Computed values

With PBE0, we obtain for the Mg(Al)–F(O) pair in rhombohedral LaAlO3 (remark: a level of F_O–Mg_Al may be missing) an association energy (isolated defects minus complex) for (F(O)-Mg(Al))^{••} formed from F(O)^{•} + Mg(Al)^{•} of 0.21 eV, an association energy (isolated defects minus complex) for (F(O)-Mg(Al))^{•} formed from F(O)^{•} + Mg(Al)^{×} of 0.33 eV and an association energy (isolated defects minus complex) for (F(O)-Mg(Al))^{×} formed from F(O)^{•} + Mg(Al)′ of 0.41 eV.

With r²SCAN+rVV10, we obtain for NbAs(001) deposited on Co2FeAl(111) a minimum atom–atom distance between film and substrate of 2.38 angstrom.

With r2SCAN, we obtain for YNiO3 [Pnma, no. 62] a bulk modulus B_0 of 198 GPa.

With r²SCAN+rVV10, we obtain for Ru2Cl5I [Amm2, no. 38] a N(E) within ~0.4 eV of E_F of 0.666 states/eV per atom.

Calculations on Pb3Zn2S5 [R3m, no. 160] with TM yield a calculated min. direct gap of 1.157 eV.

With r²SCAN+U shifted to the HSE06 gap, we obtain for CrVWO6 [P-31c, no. 163] a refractive index perpendicular to the c axis at 589 nm of 2.60 and a n_c(589 nm) of 2.50.

Calculations on Cd3ZnS4 [P-43m] (at 1.5 GPa) with r2SCAN yield an average volume per atom of 23 Å³ per atom.

Calculations on NpPd2Ge2 [I4/mmm, no. 139] with LDA yield a N(E) within ~0.2 eV of E_F of 2.349 states/eV per atom, a spin polarization near the Fermi level of 67.69 % and a largest local spin magnetic moment μ_spin of 3.492 μB.

With TPSS, we obtain for BeAg2SnS4 [I-42m, no. 121] an effective mass of electrons of 0.16 mₑ.

Calculations on the V(Hf) defect in CaHfTi2O7 [P-1, no. 2] (Wyckoff 2i, at 0.25 1.0 0.48 in direct coordinates) with r²SCAN with HSE06 band edges yield an unpaired electron number in the q = +3 state of 1, an unpaired electron number in the q = +2 state of 0.00, an unpaired electron number in the q = +1 state of 1, an unpaired electron number in the q = 0 state of 2 and an unpaired electron number in the q = -4 state of 0.00.

With r²SCAN+rVV10, we obtain for BaSrMgSb2 [Cmc21] a rate of change of the band gap with pressure of -122 meV/GPa, a calculated hydrostatic deformation potential of the gap (dE_g/dlnV) of 3.81 eV, a calculated volume deformation potential of the minimum direct band gap of 3.17 eV and a hydrostatic bulk modulus of 31.2 GPa.

With PBE0, we obtain for the Ti(Si)–Mg(Si) pair in β-Si3N4 [P63/m, no. 176] a (0/-) CTL above the VBM of 1.45 eV and a (-/2-) CTL above the VBM of 1.71 eV.